Simulation summary

When YLuTa2S8 (space group P2/m) (1 + 1 superlattice) is calculated with BEEF-vdW, the hole eff. mass (directional harmonic avg.) is 0.352 m_0.

We ran PBEsol on strontium zinc oxide (SrZn2O3) (space group Cmmm) (remark: doubtful) and found that its hole eff. mass (directional harmonic avg.) is 0.861 m_0.

When C6H3I3 (space group C2/c) is calculated with r2SCAN+D3(BJ), the hole eff. mass (directional harmonic avg.) is 1.365 m_0.

When silver tin gallium fluoride (AgSnGaF6) (space group P3) is calculated with HSE06 (remark: doubtful), the hole eff. mass (directional harmonic avg.) is 5.245 m_0.